Calculated properties

Formula; Symmetry; Method; Result
GeSi2As3; C2/m; r2SCAN+rVV10 shifted to the HSE06 gap; "refractive index at 589 nm (along b) 3.79; refractive index at 589 nm (at 3° from a) 3.89; refractive index at 589 nm (nearly perpendicular to the ab plane) 3.90"
GaUI6; C2/m; r2SCAN+rVV10 shifted to the HSE06 gap; "refractive index at 589 nm (along b) 2.38; refractive index at 589 nm (at 15° from c) 2.56; refractive index at 589 nm (at 32° from a) 2.56"
CsCoF3; C2/m; r2SCAN+U shifted to the HSE06 gap; "refractive index at 589 nm (at 3° from a) 1.57; refractive index at 589 nm (along b) 1.57; refractive index at 589 nm (nearly perpendicular to the ab plane) 1.58"
CsKSnSeS2; No. 12; r2SCAN+rVV10 shifted to the HSE06 gap; "refractive index at 589 nm (along b) 2.03; refractive index at 589 nm (perpendicular to the bc plane) 2.14; refractive index at 589 nm (along c) 2.22"
K2NaBO3; No. 5; r2SCAN shifted to the HSE06 gap; "refractive index at 589 nm (at 35° from c) 1.54; refractive index at 589 nm (along b) 1.58; refractive index at 589 nm (at 24° from a) 1.58"
K6Fe3Br14; No. 1; r2SCAN+U+rVV10 shifted to the HSE06 gap; "refractive index at 589 nm (at 3° from a) 1.90; refractive index at 589 nm (at 51° from b) 1.93; refractive index at 589 nm (at 21° from c) 1.93"
Na3Ca2AuO6; No. 12; r2SCAN shifted to the HSE06 gap; "refractive index at 589 nm (nearly perpendicular to the ab plane) 2.10; refractive index at 589 nm (at 9° from a) 2.19; refractive index at 589 nm (along b) 2.20"
Ag4BrCl2F; Pmn21; r2SCAN+rVV10 shifted to the HSE06 gap; "refractive index at 589 nm (along a) 2.13; refractive index at 589 nm (along b) 2.21; refractive index at 589 nm (along c) 2.18"
MgIBr; No. 11; r2SCAN+rVV10 shifted to the HSE06 gap; "refractive index at 589 nm (perpendicular to the bc plane) 1.98; refractive index at 589 nm (along c) 2.00; refractive index at 589 nm (along b) 2.02"
K2YbBe2F8; No. 166; r2SCAN shifted to the HSE06 gap; "refractive index at 589 nm (across c) 1.44; refractive index at 589 nm (along c) 1.45"
Bi2Cu5B4O14; No. 2; r2SCAN shifted to the HSE06 gap; "refractive index at 589 nm (at 37° from a) 1.89; refractive index at 589 nm (at 48° from b) 2.01; refractive index at 589 nm (at 45° from c) 2.08"
NaYbSiO4; No. 62; r2SCAN shifted to the HSE06 gap; "refractive index at 589 nm (along a) 1.64; refractive index at 589 nm (along b) 1.62; refractive index at 589 nm (along c) 1.61"
CaMgOS; Pca21; r2SCAN shifted to the HSE06 gap; "refractive index at 589 nm (along a) 1.99; refractive index at 589 nm (along b) 1.98; refractive index at 589 nm (along c) 2.00"
Cs5NbS4F2; No. 38; r2SCAN+rVV10 shifted to the HSE06 gap; "refractive index at 589 nm (along a) 1.93; refractive index at 589 nm (along b) 1.92; refractive index at 589 nm (along c) 1.93"
GaNb3O9; No. 26; r2SCAN shifted to the HSE06 gap; "refractive index at 589 nm (along a) 2.32; refractive index at 589 nm (along b) 2.33; refractive index at 589 nm (along c) 2.21"
TlLaBr; No. 164; r2SCAN shifted to the HSE06 gap + spin-orbit coupling; "refractive index at 589 nm (across c) 3.71; refractive index at 589 nm (along c) 3.39"
RbBiGeS4; P21/c; r2SCAN shifted to the HSE06 gap + spin-orbit coupling; "refractive index at 589 nm (nearly perpendicular to the ab plane) 2.71; refractive index at 589 nm (along b) 2.95; refractive index at 589 nm (at 9° from a) 2.98"
Na2MnNpS4; No. 10; r2SCAN shifted to the HSE06 gap; "refractive index at 589 nm (nearly perpendicular to the ab plane) 2.33; refractive index at 589 nm (along b) 2.63; refractive index at 589 nm (at 8° from a) 2.82"
AmSb5O12; No. 166; r2SCAN shifted to the HSE06 gap; "refractive index at 589 nm (across c) 1.92; refractive index at 589 nm (along c) 1.93"
Sr2Sb2O2Te3; No. 12; r2SCAN+rVV10 shifted to the HSE06 gap; "refractive index at 589 nm (along b) 3.99; refractive index at 589 nm (at 7° from c) 2.63; refractive index at 589 nm (nearly perpendicular to the bc plane) 5.23"
TlInSiF6; No. 156; r2SCAN shifted to the HSE06 gap; "refractive index at 589 nm (across c) 1.78; refractive index at 589 nm (along c) 1.76"
RbAuGeS3; No. 12; r2SCAN+rVV10 shifted to the HSE06 gap; "refractive index at 589 nm (at 3° from a) 2.15; refractive index at 589 nm (along b) 2.38; refractive index at 589 nm (nearly perpendicular to the ab plane) 2.40"
K3NiPd3O8; No. 12; r2SCAN+U shifted to the HSE06 gap; "refractive index at 589 nm (nearly perpendicular to the ab plane) 2.19; refractive index at 589 nm (along b) 2.62; refractive index at 589 nm (at 5° from a) 2.83"
C14H11ClN2O4S; No. 4; r2SCAN+rVV10 shifted to the HSE06 gap; "refractive index at 589 nm (along b) 1.73; refractive index at 589 nm (at 24° from c) 1.81; refractive index at 589 nm (at 38° from a) 1.97"